* orthorhombic Sr₂MgSb₂ in Cmc2₁: PET-MAD-S 1.6 (machine-learned potential) conventional cell volume (Z = 4) 682.2 Å³